Calculated properties

a-Ta$_{0.67}$Si$_{0.33}$O$_{2.33}$ / r2SCAN+rVV10 (remark: a learned potential made the glass; this method failed its lab check; its conductivities tend to be low) / diffuson thermal conductivity (Allen-Feldman) at 300 K 0.601 W/(m K) / thermal diffusivity (300 K) 0.303 mm²/s